DFT results

With RPA@r2SCAN, we obtain for VB in Pnma a total-energy difference E − E_Cmcm of 5.00 meV per atom.